{"formula": "ordered Mg0.4Zn0.2Cd0.4O", "sg": "Imm2", "xc": "DFT (LDA)", "ΔEf [eV/atom]": -1.84}
{"formula": "Pd5Mg2Te", "sg": "Pbam", "xc": "DFT-r2SCAN", "D(EF) [per eV per atom]": 0.44}
{"formula": "AgRhMg5", "sg": "P4/mmm", "case": "neutral Ag(i), 28-atom supercell", "xc": "HISS", "density of states within about 0.4 eV of the Fermi energy [states/eV per atom]": 0.337}
{"formula": "cubic MgAg (100)/cubic CaS (100) junction", "xc": "r²SCAN+rVV10", "shortest distance across the interface [Å]": 2.64, "interface dipole potential step ΔV [eV]": 1.24}
{"formula": "TaPbRbS4", "sg": "P21/m", "xc": "r²SCAN+rVV10 shifted to the HSE06 gap", "zero-frequency electronic refractive index": 2.35, "ion-clamped dielectric constant": 5.53, "real part of the complex refractive index at 589 nm": 2.51, "optical birefringence (λ → ∞)": 0.148, "birefringence Δn at 589 nm": 0.198, "Abbe no.": 11}
{"formula": "ordered LaNi2Sb0.5As1.5", "sg": "P-4m2", "xc": "DFT-r2SCAN", "ΔEf [eV/atom]": -0.84}
{"formula": "HgPdTeO6", "sg": "P-31c", "xc": "DFT-r2SCAN", "tellurium 5p occupation number per atom": 1.2, "band center ε_5p − E_VBM of occupied Te states [eV]": -5.61, "oxygen 2p occupation number per atom": 4.9, "band center ε_2p − E_VBM of occupied O states [eV]": -3.03}
{"formula": "zirconium disulfide", "sg": "P63mc", "case": "p-type carriers", "xc": "HSE06 + spin-orbit coupling", "Seebeck coefficient at 300 K and a carrier concentration of 1e+18 cm⁻³ [μV/K]": 588, "Seebeck coefficient at 300 K and a carrier concentration of 1e+19 cm⁻³ [μV/K]": 389, "Seebeck coefficient at 300 K and a carrier concentration of 1e+20 cm⁻³ [μV/K]": 190}
{"formula": "Ibam SiSe2(100) on P212121 BaGeO3(001)", "xc": "r²SCAN+rVV10 with HSE06 band edges", "VBM of SiSe2 relative to BaGeO3 [eV]": 0.669, "CBM of SiSe2 relative to BaGeO3 [eV]": -2.18}
{"formula": "Ni2Ba3P4", "sg": "C2/m", "xc": "DFT-r2SCAN", "absorption cross section per unit volume of a small sphere in water from 400 to 700 nm [μm²/μm³]": 18, "absorption cross section per unit volume of a small sphere in water from 700 to 1350 nm [μm²/μm³]": 12}
{"formula": "Fm-3m GeTe(111) on P63mc ZnS(10-10) [4H polytype]", "xc": "r²SCAN+rVV10", "interfacial work of separation [J/m2]": 0.44, "shortest distance across the interface [Å]": 2.42, "interface dipole potential step ΔV [eV]": -0.66}
{"formula": "YLiSe2", "sg": "R-3m", "case": "conduction-band electrons", "xc": "r²SCAN + spin-orbit coupling", "Seebeck coefficient at 300 K and a carrier concentration of 1e+18 cm⁻³ [μV/K]": -517, "Seebeck coefficient at 300 K and a carrier concentration of 1e+19 cm⁻³ [μV/K]": -320, "Seebeck coefficient at 300 K and a carrier concentration of 1e+20 cm⁻³ [μV/K]": -141, "Seebeck coefficient at 300 K and a carrier concentration of 1e+21 cm⁻³ [μV/K]": -38}
{"formula": "Ti2MnS6", "sg": "P-3m1", "xc": "r²SCAN+rVV10", "energy above hull (E_hull) [meV atom⁻¹]": 1, "E_coh [eV/atom]": 4.80, "D_calc [g/cc]": 3.35}
{"formula": "Bi2(SeO4)(TeO3)2", "sg": "C2/c", "xc": "DFT-r2SCAN", "electron effective mass along an axis tilted 14 degrees from [10−1] [m₀]": 0.98, "electron effective mass along [010] [m₀]": 2.8, "electron effective mass along an axis tilted 24 degrees from [101] [m₀]": 3.1}
{"formula": "Hg3As2Br2", "sg": "P-1", "xc": "r²SCAN+rVV10", "E(VB) − E(VB−1) [eV]": 1.30}
{"formula": "ordered Hf0.5Zr0.5O2", "sg": "P4/nbm", "xc": "MACE-MPA-0 (machine-learned potential)", "volume [Å3/atom]": 11.3}